Calculations on YCu2Si2 (I4/mmm) with DFT-r2SCAN yield a ħΩ_p of 5.1 eV, an RMS Fermi speed of 0.82 ×10⁶ m/s, an electronic density of states N(EF) for both spin directions of 0.23 per eV per atom, an EPC constant λ of 0.22, a transport electron-phonon coupling constant of 0.24 and a λtr-weighted median phonon energy of 19 meV.